First-principles data

Hf4CuInN2 (P-6m2, #187) was studied in r2SCAN, where its density of states at the Fermi level with spin-orbit coupling equals 0.44 per eV per atom.

YAu2Te3 (C2/m, #12) was studied in r2SCAN+rVV10, where its density of states at the Fermi level with spin-orbit coupling equals 0.38 per eV per atom.

Ca2Pd5Au5 (Pmmm, #47) was studied in r2SCAN, where its density of states at the Fermi level with spin-orbit coupling equals 0.36 per eV per atom.

Within r2SCAN, V6InSb (Pm-3, #200) is found to have a density of states at the Fermi level with spin-orbit coupling of 0.17 per eV per atom.